W2MoCr intermetallic (P4/mmm) by r2SCAN => wavelength of the dip in R(λ) 620 nm, R at the reflectance dip 54 %
Zr6Ir5Cu intermetallic (Immm) by r2SCAN => wavelength of the dip in R(λ) 470 nm, R at the reflectance dip 36 %
LaMg2Ga6 intermetallic (P6/mmm) by r2SCAN => wavelength of the dip in R(λ) 600 nm, R at the reflectance dip 55 %
Ba2GaAsN (P2_1/m) by r2SCAN+rVV10 => wavelength of the dip in R(λ) 640 nm, R at the reflectance dip 25 %